PBEsol predicts that CsCl-type LiAu (remark: doubtful) has a volume of the unit cell of 28.62 Å³ and a number of formula units Z of 1.
r²SCAN gives Pd8Cu2In (C2/m, monoclinic) a volume of the unit cell of 324.2 Å³ and a number of atoms in the cell of 22.
rev-vdW-DF2 gives HfTiS2Se2 (C2/m) a volume of the unit cell of 259.8 Å³ and a number of formula units Z of 2.
EAM (force field) gives Al2Mo4W (R3m, rhombohedral) a volume of the unit cell (hexagonal axes) of 340.8 Å³ and a number of formula units Z of 3.
HSE06 gives Cs2SnO3 (Cmcm, orthorhombic) a volume of the unit cell (24 atoms) of 515.5 Å³.
PBEsol gives Sc (P6/mmm) a volume of the unit cell of 70.39 Å³ and a number of atoms in the cell of 3.
r²SCAN gives Sn4WO11 (P-1, triclinic) a volume of the unit cell (Z = 2) of 382.1 Å³.
r²SCAN gives PbO2 (Pnma, orthorhombic) a volume of the unit cell (Z = 4) of 160.0 Å³.
PBEsol predicts that fcc Ti has a volume of the unit cell of 66.37 Å³, a number of atoms in the cell of 4 and a volume per atom of 16.59 Å³.
WC predicts that ordered NaTa0.5Nb0.5O3 (R-3, rhombohedral) has a volume of the unit cell (hexagonal axes) of 357.7 Å³, a number of atoms in the cell of 30 and a volume per atom of 11.92 Å³.
PBE+U gives Ba3CoVO7 (Aea2, orthorhombic) a volume of the unit cell (Z = 4) of 701.3 Å³ and a volume per atom of 14.61 Å³.
r²SCAN predicts that SrFePdAl5 (Imm2, orthorhombic) has a volume of the unit cell (16 atoms) of 297.8 Å³.
r²SCAN+rVV10 gives CsRbSc2Cl6 (P63/mmc) a volume of the unit cell of 540.0 Å³ and a number of formula units Z of 2.
rVV10 gives C12H14N4O6Zn (P-1) a volume of the unit cell (37 atoms) of 348.6 Å³ and a volume per atom of 9.421 Å³.
r²SCAN+rVV10 gives Na3As (P63/m, hexagonal) a volume of the unit cell of 236.8 Å³, a number of atoms in the cell of 8 and a volume per atom of 29.60 Å³.
r²SCAN predicts that m = 4 monophosphate tungsten bronze W2O4(PO4) has a volume of the unit cell (Z = 4) of 612.5 Å³.
PBEsol gives In2Ga3P4As (Imm2) a volume of the unit cell (20 atoms) of 453.0 Å³.
PBEsol predicts that tetragonal BaTiO3 has a volume of the unit cell of 63.45 Å³ and a number of formula units Z of 1.
PBEsol gives HfVMo2 (P2/m, monoclinic) a volume of the unit cell (Z = 1) of 63.50 Å³ and a volume per atom of 15.88 Å³.
r²SCAN gives Si5C (P3m1, trigonal) a volume of the unit cell (Z = 1) of 100.6 Å³ and a volume per atom of 16.77 Å³.
r²SCAN gives GdCu4In (F-43m, cubic) a volume of the unit cell of 373.7 Å³, a number of formula units Z of 4 and a volume per atom of 15.57 Å³.
Stillinger-Weber (force field) predicts that ordered Cd0.5Zn0.5S0.5Se0.5 (P3m1, trigonal) has a volume of the unit cell (4 atoms) of 95.28 Å³.
HISS predicts that LaY2O4 (Cmcm, orthorhombic) has a volume of the unit cell of 410.0 Å³ and a number of formula units Z of 4.
LDA gives CsCl-type RhIn (Pm-3m) a volume of the unit cell of 31.69 Å³, a number of formula units Z of 1 and a volume per atom of 15.85 Å³.
MACE-MPA-0 (machine-learned potential) predicts that RuN2 (Pnnm, orthorhombic) has a volume of the unit cell (Z = 2) of 56.35 Å³.
r²SCAN predicts that TiNbPd8 (P4/m, tetragonal) has a volume of the unit cell (Z = 1) of 150.8 Å³ and a volume per atom of 15.08 Å³.
r²SCAN+rVV10 predicts that MgCdSe2 (Cm) has a volume of the unit cell of 434.6 Å³ and a number of formula units Z of 4.
r²SCAN+rVV10 predicts that vacancy-ordered double perovskite Cs2ZrI6 has a volume of the unit cell (36 atoms) of 1569 Å³.
PBE+U gives MnMoO3F2 (Cmcm, orthorhombic) a volume of the unit cell (28 atoms) of 387.2 Å³.
r²SCAN+U predicts that AgMnIO6 (R3) has a volume of the unit cell (hexagonal axes, 27 atoms) of 365.6 Å³.
vdW-DF2 predicts that Sc2Ni2Sn (Immm, orthorhombic) has a volume of the unit cell of 184.7 Å³ and a number of atoms in the cell of 10.
SevenNet-0 (machine-learned potential) gives RhPtAl2 (P4/mmm, tetragonal) (remark: doubtful: it relaxed to a cell whose proportions differ from the given one's by over 8%) a volume of the unit cell of 56.17 Å³, a number of atoms in the cell of 4 and a volume per atom of 14.04 Å³.